Q: What does vdW-DF give for WSi2C3 in P3m1?
A: The volume of the conventional unit cell is 70.33 Å³ and the number of atoms in the cell is 6.

Task: estimate the r2SCAN meta-GGA result for Pb7In16HfO40 in #42.
Answer: volume of the conventional unit cell 3812 Å³ and number of formula units Z 4

Q: What does DFT (PBE) give for Er2Fe2RhSn5 in #72?
A: The volume of the conventional unit cell (40 atoms) is 833.6 Å³ and the volume per atom is 20.84 Å³.

Task: estimate the r2SCAN meta-GGA result for clinobarylite (BaBe2Si2O7).
Answer: volume of the conventional unit cell (Z = 2) 267.8 Å³

Task: estimate the DFT (PBE) result for LaMgSb in #139.
Answer: volume of the conventional unit cell (Z = 4) 339.7 Å³

Task: estimate the rVV10 result for AlBNP in #156.
Answer: volume of the conventional unit cell (12 atoms) 133.2 Å³

Task: estimate the RPBE result for PbSi5C6 in #157.
Answer: volume of the conventional unit cell 141.7 Å³, number of formula units Z 1 and volume per atom 11.81 Å³

Q: What does HSE06 hybrid DFT give for Ba2Zn in #12?
A: The volume of the conventional unit cell is 267.7 Å³ and the number of atoms in the cell is 6.